Computed values

Calculations on GaAlPAs in P3m1 with r²SCAN yield a cell volume V of 172.5 Å³ and a number of formula units Z of 2.
With r²SCAN, we obtain for IrGa2 in Fm-3m a cell volume V (12 atoms) of 203.0 Å³ and a volume per atom of 16.92 Å³.